{"compound": "Ba₃Si₂As₄", "space_group": "C2/c", "system": "Te at the As position (TeAs), 8f position, fractional coordinates 0.24, 0.43, 0.25, synthesis conditions most favouring the defect", "method": "r2SCAN+rVV10 with HSE06 band edges", "defect formation enthalpy with the Fermi energy at midgap [eV]": 0.86}